First-principles data

crystal & space group & case & functional & remark & result \\
\hline
Mg2Cd2HgTe5 & Imm2 & - & DFT (LDA) & - & electron effective mass 0.07 m_e \\
Y₆FeBr₁₀ (yttrium iron bromide) & P1̄ & - & DFT-HSE06 & - & calculated least direct gap 0.71 eV \\
X1-Lu₂SiO₅ & - & T = 300 K & DFT-r2SCAN & - & frequency below which heat is carried (50%) 50 cm-1; frequency below which heat is carried (90%) 146 cm-1 \\
InGeSe & R-3m & holes & r²SCAN with spin–orbit coupling & The undoped crystal's own electrons and holes change the coefficient by 10 μV/K or more up to 10¹⁸ per cm³ at 600 K and up to 10¹⁹ at 900 K, and the second set's often at heavier doping and lower temperature too. Those values hang on the gap, and on giving electrons and holes the same relaxation time. r2SCAN usually makes a gap too narrow. HSE06 gives these bands a gap of 0.71 eV & Seebeck coefficient at 900 K (doping 1e+18 per cm³) 57 μV/K; Seebeck coefficient at 900 K (doping 1e+19 per cm³) 321 μV/K; Seebeck coefficient at 900 K (doping 1e+20 per cm³) 161 μV/K; Seebeck coefficient at 900 K (doping 1e+21 per cm³) 52 μV/K \\
GeSi₃C₃Sn & P3m1 & P substituting for Si (site 2 of 6), 16.7% P substitution & SCAN+rVV10 & - & density of states within about 0.4 eV of the Fermi level 0.137 states/eV per atom \\
ZrCrB₂ (zirconium chromium boride) & Amm2 & - & DFT-r2SCAN & - & resistivity times mean free path along worst axis 163 ×10⁻¹⁶ Ω m² \\
MgPdPtGe₂ (magnesium palladium platinum germanide) & I4̄m2 & - & MACE-MPA-0 (machine-learned potential) & doubtful: the cell is unstable against strain in DFT & elastic constant C11 88.01 GPa; elastic constant C12 108.9 GPa; elastic constant C13 100.8 GPa; elastic constant C33 136.6 GPa; elastic constant C44 -5.52 GPa \\
LaNiAuGe₂ (lanthanum nickel gold germanide) & P4/nmm & - & DFT-r2SCAN & - & elastic constant (C11) 189 GPa; elastic constant (C12) 60.2 GPa; elastic constant (C13) 88.1 GPa; elastic constant (C33) 182 GPa; elastic constant (C44) 68.0 GPa; elastic constant (C66) 40.5 GPa \\
GaP(100)/ZnSiAs₂(100) heterojunction, fit 2 & - & - & r²SCAN+rVV10 & not checked against measurements & valence offset (film less substrate) -0.36 eV; conduction offset (film less substrate) 0.09 eV \\
BiMg₂O₂(PO₄) & Pnma & missing O atom, 8d site (0.0, 0.5, 0.83) & r²SCAN with HSE06 band edges & further charges may be stable & transition level above valence band (+2/0) 2.76 eV; transition level below conduction band (+2/0) 2.32 eV \\
Y2ZrO5 & C2/c & - & r²SCAN+rVV10 & - & magnetic moment 0.00 μB/atom \\
AgMn₂GaTe₄ (silver manganese gallium telluride) & I4̄2m & - & DFT-r2SCAN & not the ground state & formation energy -0.45 eV/atom \\